DFT results

PbZn3Se3Te [Pmm2]; r2SCAN; hole conductivity effective mass (directional harmonic mean) 0.768 m₀
CaBi2O6 [P-31m, no. 162], (11-20) slab, 11.1 Å thick film; SCAN+rVV10; surface ionisation energy 7.50 eV
Ra2FePaO6 [Fm-3m, no. 225]; r²SCAN+U; convex hull distance ΔE_hull 0.0 meV per atom; ρ_calc 8.98 g/cc; formation energy E_f calculated with spin–orbit coupling (SOC) -3.106 eV/atom
Hg2GeS4 [I-42m, no. 121]; PBEsol; volume per atom 24.7 Å^3/atom
Dy2Nb3Si4 [Pnma, no. 62]; r2SCAN; ρ_calc 7.34 g/cc; energy above the convex hull of competing phases -76 meV per atom; total density of states (TDOS) at EF 0.33 per eV per atom
RbK2OI [P4/mmm]; r2SCAN; Eg (r2SCAN, no SOC) 1.30 eV
coesite (silicon dioxide), +1% (010) biaxial strain; r²SCAN+D4; relative permittivity εr (electronic contribution, averaged over directions) 2.527; n_avg (long-wavelength limit, mean over directions) 1.590; vs experiment: unstrained SiO2 (amorphous): electronic permittivity = 2.15 (high-frequency dielectric constant); unstrained SiO2 (moganite, C2/c): refractive index = 1.52 (at 589 nm, mean index)
Sr4MgFe3O12 [Im-3m]; r²SCAN+U; 11 component of the elastic stiffness tensor in Voigt notation 250 GPa; 12 component of the elastic stiffness tensor in Voigt notation 86.9 GPa; 44 component of the elastic stiffness tensor in Voigt notation 97.8 GPa
MnAlO3 [P-1, no. 2]; r²SCAN+SOC; μ_orb of Mn (spins ∥ [−0.81 1 −0.47]) -0.022 μ_B
full-Heusler TiFe2Si; vdW-DF2; bulk elastic modulus 200 GPa
Ba2Pd4In3Sn [P-4m2, no. 115]; r2SCAN; ρ_calc 7.83 g/cc
K2AgGeBr5 [Cmc21]; r²SCAN+rVV10; volume per atom 29.9 Å^3/atom
B6P [R-3m], (0001) surface, ending in 3 B over P, 3 B and 3 B; r2SCAN; E − E_VBM of occupied surface states 0.87 eV; depth of empty surface states below the conduction band minimum 0.13 eV; direction-averaged surface stress (tensile positive) -3.3 N/m
Pd2IrSe2 [Ibam]; HSE06; calculated electronic band gap 0.00 eV
BaAu2As2 [P21/m]; r2SCAN; L* 71; CIE 1976 a* coordinate 2; CIELAB b* 3; C*ab 3
Ca4Pd2N [I4/mmm]; r2SCAN; volume per atom 23.3 Å^3/atom
cubic Zn-Cl boracite (zinc chloroborate); r2SCAN; ρ_calc 3.93 g/cc
C6H10F6N2Si [P2/c, no. 13]; r²SCAN+rVV10; principal component of the electric field gradient at the nitrogen site 3.05 ×10²¹ V/m²; EFG asymmetry parameter η at the N site 0.04; magnitude of the N quadrupole coupling constant 1.51 MHz; frequency of the uppermost N NQR line 1.15 MHz; principal component of the electric field gradient at the silicon site 0.126 ×10²¹ V/m²; EFG asymmetry parameter η at the Si site 0.17
Ga4NP3 [P3m1], (11-20) surface, 7.4 Å film; r2SCAN; calculated electronic band gap 1.76 eV
ZnP [P-1, no. 2], at T = 600 K; r2SCAN; median free path of the heat carriers 20 nm; v_median of heat-carrying phonons 2.9 km s⁻¹; median relaxation time τ of the heat carriers 7.0 ps
Sc3Au9Zn2 [Immm]; r2SCAN; interband ε2 at 3 eV 11; interband ε2 at 5 eV 7.6
Ca2LaPt9 [R-3m, no. 166]; r2SCAN; principal component of the electric field gradient at the calcium site 0.14 ×10²¹ V/m²; EFG asymmetry parameter η at the Ca site 0.00; magnitude of the Ca quadrupole coupling constant 0.141 MHz; frequency of the uppermost Ca NQR line 0.030 MHz; principal component of the electric field gradient at the lanthanum site 15.2 ×10²¹ V/m²; EFG asymmetry parameter η at the La site 0.00
Ca3Ga2P4 [C2/c, no. 15], point defect C_P, Wyckoff position 8f (0.15, 0.09, 0.94); r²SCAN with HSE06 band edges; (0/−1) level relative to the valence band maximum 0.02 eV; (0/−1) level's depth below the conduction band minimum 1.66 eV
Y5Ga2Te [I4/mcm, no. 140]; r2SCAN; tellurium 5s occupation number per atom 1.6; mean energy of the filled tellurium 5s states measured from the Fermi level -12.61 eV; tellurium 5p occupation number per atom 4.4; mean energy of the filled tellurium 5p states measured from the Fermi level -4.49 eV
K3Ti(O2)2F3 [Cmcm, no. 63]; r2SCAN; max. EO coefficient rij 0.00 pm/V; maximum electro-optic figure of merit n³r 0.00 pm/V; highest n³r normalized by the relative permittivity in the field direction 0.00 pm/V
Li2MgSiO4 [P21/c]; r2SCAN (remark: without LO-TO splitting); highest optical phonon frequency at Γ 1034 1/cm
V4Cr3Ga [P4/mmm, no. 123]; r2SCAN; V–Cr nearest-neighbor distance 2.52 Å; V–Ga nearest-neighbor distance 2.60 Å
CrRu2Rh6 [C2/m, no. 12], +2.4% (001) biaxial strain; r2SCAN; longest center-to-vertex distance in the Rh coordination polyhedron 2.951 Å; out-of-plane strain normal to (001) -1.472 %
KNaGa2Sb8 [Pmn21, no. 31], temperature: 600, bands: hse06, carriers: electrons, doping: 19; strained cells' levels (r²SCAN, without spin-orbit coupling); conduction-band deformation potential 3.4 eV
rubidium niobate [P4mm, no. 99], point defect Ba_Rb, at the defect's most favorable μ limit; r²SCAN with HSE06 band edges (remark: further charges may be stable); defect formation energy at mid-gap -1.09 eV
Zr3Ge2 [P4/mbm, no. 127]; r2SCAN; Zr 4d PDOS at EF (states/eV/Zr atom) 1.05; Ge 4s PDOS at EF (states/eV/Ge atom) 0.008; Ge 4p PDOS at EF (states/eV/Ge atom) 0.15
chalcopyrite ZnGeSb2 [I-42d]; r²SCAN+rVV10; principal component of the electric field gradient at the zinc site 0.25 ×10²¹ V/m²; EFG asymmetry parameter η at the Zn site 0.00; magnitude of the Zn quadrupole coupling constant 0.750 MHz; frequency of the uppermost Zn NQR line 0.225 MHz; principal component of the electric field gradient at the germanium site 0.41 ×10²¹ V/m²; EFG asymmetry parameter η at the Ge site 0.00